compound  space group  system  functional  remark  result  observed
La2O3-SrO glass (molar ratio 57.5:42.5)  -  -  r²SCAN+rVV10  a learned potential made the glass  density 5.682 g/cm³; Young's modulus 64.065 GPa; mean coordination of the cations 5.915; mean bond length 2.457 Å; formation energy -3.445 eV/atom  -
zinc beryllium oxide Zn3Be2O5  C2, No. 5  -  r²SCAN  -  density 5.15 g/cm³; energy above competing phases 51 meV/atom; cohesive energy 4.74 eV/atom  -
intermetallic RhPd2  Immm, No. 71  -  r²SCAN  -  density 11.87 g/cm³; energy above competing phases 60 meV/atom; cohesive energy 4.49 eV/atom; states at Fermi level 0.69 per eV per atom  -
intermetallic Ru2AuAl3  P4/mmm, No. 123  -  r²SCAN  -  density 9.466 g/cm³; mean distance to the nearest neighbour 2.575 Å; lattice constant a 3.076 Å; lattice constant c 8.900 Å; mean distance from the Au site to its 14 nearest neighbours 2.879 Å  -
Y2O3-Al2O3-ZrO2-HfO2 glass (molar ratio 25:17.9:32.9:24.3)  -  -  r²SCAN+rVV10  a learned potential made the glass  density 5.606 g/cm³; Young's modulus 123.786 GPa; mean coordination of the cations 5.982; mean bond length 2.131 Å; formation energy -3.643 eV/atom  -
barium scandium oxide BaSc2O4  C2/c, No. 15  -  r²SCAN  -  density 4.94 g/cm³; energy above competing phases -1 meV/atom; cohesive energy 6.67 eV/atom  -
Ag2CdS4Si  I-4, No. 82  -  r²SCAN  -  density 4.50 g/cm³; energy above competing phases -10 meV/atom; cohesive energy 3.49 eV/atom  -
barium gallium silicide BaGa5Si3  P1, No. 1  -  r²SCAN  -  density 4.90 g/cm³; energy above competing phases 42 meV/atom; cohesive energy 3.60 eV/atom; states at Fermi level 0.17 per eV per atom  -
ThSi2-type barium digermanide  I41/amd, No. 141  -  r²SCAN  -  density 5.55 g/cm³; energy above competing phases 49 meV/atom; cohesive energy 3.85 eV/atom; states at Fermi level 0.37 per eV per atom  density = 5.6 g/cm³ (alpha-ThSi2 type, high-pressure phase, measured density)
indium gallium antimonide InGaSb4  Pm, No. 6  -  r²SCAN+rVV10  -  density 5.92 g/cm³; energy above competing phases 60 meV/atom; cohesive energy 2.89 eV/atom; states at Fermi level 0.10 per eV per atom  -
SiO2-HfO2-Al2O3 glass (molar ratio 46:39.1:14.9)  -  -  r²SCAN+rVV10  a learned potential made the glass  density 4.807 g/cm³; Young's modulus 93.223 GPa; mean coordination of the cations 4.781; mean bond length 1.867 Å; formation energy -3.254 eV/atom  -
Bi2(CO3)3 (dibismuth tricarbonate)  I213, No. 199  -  r²SCAN  -  density 4.75 g/cm³  -
intermetallic MnNi5  P-6m2, No. 187  -  r²SCAN  -  density 8.674 g/cm³; mean distance to the nearest neighbour 2.480 Å; lattice constant a 2.523 Å; lattice constant c 12.10 Å; mean distance from the Mn site to its 12 nearest neighbours 2.519 Å  -
Cd4SeTe3  Pmn21, No. 31  -  r²SCAN+rVV10  -  density 5.74 g/cm³; energy above competing phases 7 meV/atom; cohesive energy 2.50 eV/atom  -
TiO2-Nb2O5 glass (molar ratio 94.2:5.8)  -  -  r²SCAN+rVV10  a learned potential made the glass  density 3.99 g/cm³  -
tungsten manganese silicide W3MnSi8  P4/mmm, No. 123  -  r²SCAN  -  density 8.81 g/cm³; energy above competing phases 49 meV/atom; cohesive energy 5.62 eV/atom; states at Fermi level 0.06 per eV per atom  -
intermetallic RuIr2  I4/mmm, No. 139  -  r²SCAN  -  density 19.25 g/cm³; mean distance to the nearest neighbour 2.683 Å; lattice constant a 2.701 Å; lattice constant c 11.48 Å; mean distance from the Ir site to its 12 nearest neighbours 2.710 Å  -
Ag2Se  Cmcm  -  r²SCAN  -  density 7.122 g/cm³; mean distance to the nearest neighbour 2.556 Å; lattice constant a 4.700 Å; lattice constant b 7.778 Å; mean distance from the Se site to its 5 nearest neighbours 2.603 Å  Ag2Se (α, orthorhombic, P212121): density = 8.25 g/cm³ (pycnometric)
NbV2  P63/mmc  -  r²SCAN  -  density 7.15 g/cm³; energy above competing phases -64 meV/atom; cohesive energy 5.30 eV/atom; states at Fermi level 0.84 per eV per atom  -
intermetallic CaBi2  Cmcm, No. 63  -  r²SCAN+rVV10  -  density 8.30 g/cm³; energy above competing phases -15 meV/atom; cohesive energy 3.08 eV/atom; states at Fermi level 0.29 per eV per atom  -
FeGaMg2Mo2O8  Imm2, No. 44  -  r²SCAN+U  -  density 5.29 g/cm³; energy above competing phases -2 meV/atom  -
cubic double perovskite Ba2O6TaYb  -  -  r²SCAN  -  density 8.12 g/cm³  -
intermetallic Sc3FeZn2  P4/mmm, No. 123  -  r²SCAN  -  density 4.97 g/cm³  -
AlGeSb  P-3m1, No. 164  -  r²SCAN  -  density 4.409 g/cm³; mean distance to the nearest neighbour 2.601 Å; lattice constant a 4.266 Å; lattice constant c 10.58 Å; mean distance from the Al site to its 4 nearest neighbours 2.635 Å  -
MgCd  Pmma  -  r²SCAN  -  density 5.44 g/cm³; energy above competing phases -19 meV/atom; cohesive energy 1.50 eV/atom; states at Fermi level 0.27 per eV per atom  -
tantalum nickel arsenide TaNi7As2  I4/mmm, No. 139  -  r²SCAN  -  density 9.62 g/cm³  -
copper nickel chromium oxide CuNiCr2O8  C2/m, No. 12  -  r²SCAN+U  -  density 4.20 g/cm³  -
ZnSn3O4  P4mm  -  rev-vdW-DF2  -  density 5.700 g/cm³; mean distance to the nearest neighbour 2.157 Å; lattice constant a 3.869 Å; lattice constant c 9.450 Å; mean distance from the Zn site to its 4 nearest neighbours 2.007 Å  -
SrAl4O7 (strontium dialuminate)  C2/c, No. 15  -  r²SCAN  -  density 3.25 g/cm³; energy above competing phases 13 meV/atom; cohesive energy 6.32 eV/atom  SrAl4O7 (β, orthorhombic, Cmme): density = 4.84 g/cm³ (single crystal, X-ray density, phase prepared at high pressure)
intermetallic MoCu2  R-3m, No. 166  -  r²SCAN  -  density 9.365 g/cm³; mean distance to the nearest neighbour 2.577 Å; lattice constant a 2.635 Å; lattice constant c 19.73 Å; mean distance from the Cu site to its 12 nearest neighbours 2.637 Å  -
intermetallic Mo53Cu  Pm-3m, No. 221  spin polarisation off  r²SCAN  -  density 10.17 g/cm³; cohesive energy 5.58 eV/atom; states at Fermi level 0.57 per eV per atom  -
Ba4GaSbO8  Cmmm  -  r²SCAN  -  density 6.54 g/cm³; energy above competing phases -25 meV/atom; cohesive energy 5.18 eV/atom  -